Calculated properties

r2SCAN gives orthorhombic Y3Si5ON9 in Pbcm a unit cell volume (Z = 4) of 856.8 Å³.
PET-OMAD-S (machine-learned potential) predicts that rhombohedral In3GaAlSb5 in R3m has a unit cell volume (hexagonal axes) of 967.1 Å³ and a number of formula units Z of 3.
LDA gives orthorhombic VMoSi2 in Pmmm a unit-cell volume of 52.63 Å³ and a number of formula units Z of 1.
PBEsol predicts that orthorhombic HfSn2 in Cmcm has a unit cell volume (12 atoms) of 265.0 Å³.
PET-MAD-S 1.6 (machine-learned potential) gives monoclinic Na2NiZnO4 in P2/m a cell volume V of 80.04 Å³ and a number of atoms in the cell of 8.
PBE gives bcc wolfram a unit cell volume of 32.31 Å³, a number of atoms in the cell of 2 and a volume per atom of 16.15 Å³.
r2SCAN+rVV10 gives monoclinic Cs3AcPu2Se6 in C2/m a unit cell volume of 845.0 Å³ and a number of formula units Z of 2.
r2SCAN predicts that β-digallium triselenide has a cell volume (20 atoms) of 503.0 Å³ and a volume per atom of 25.15 Å³.